DFT results

r2SCAN+rVV10 run on C13H22O2 (space group P2_1, No. 4) finished: electron DOS effective mass = 3.8 m_e, NC (300 K) = 1.9e+20 per cm³, CB1–CB2 separation = 0.21 eV, effective hole mass = 4.2 m_e, density of states effective mass of holes = 5.1 m_e, valence band effective density of states Nv at room temperature = 2.9e+20 per cm³
r2SCAN+rVV10 run on Tl2NpPu2S6 (space group C2/m, No. 12) finished: electron DOS effective mass = 6.8 m_e, NC (300 K) = 4.4e+20 per cm³, ΔE to next CB (same spin) = 0.01 eV, energy of the opposite-spin conduction band minimum above the CBM = 0.86 eV, effective hole mass = 24 m_e, density of states effective mass of holes = 15 m_e
r2SCAN+rVV10 run on K2MnZr2Te6 (space group C2/m, No. 12) finished: electron DOS effective mass = 3.6 m_e, NC (300 K) = 1.7e+20 per cm³, ΔE to next CB (same spin) = 0.01 eV, effective hole mass = 0.69 m_e, density of states effective mass of holes = 2.0 m_e, valence band effective density of states Nv at room temperature = 7.1e+19 per cm³
r2SCAN meta-GGA run on CoGa2IO8 (space group Cmmm, No. 65) finished: electron DOS effective mass = 0.50 m_e, NC (300 K) = 8.8e+18 per cm³, CB1–CB2 separation = 0.94 eV, effective hole mass = 4.0 m_e, density of states effective mass of holes = 7.5 m_e, valence band effective density of states Nv at room temperature = 5.2e+20 per cm³